Calculated properties

r²SCAN run on YAlGe2 (space group I4/mmm) finished: real part of the dielectric constant at a wavelength of 633 nm = 14, ε″(633 nm) = 23
r²SCAN run on NiSi2P3 (space group Imm2) finished: real part of the dielectric constant at a wavelength of 633 nm = 17, ε″(633 nm) = 4.6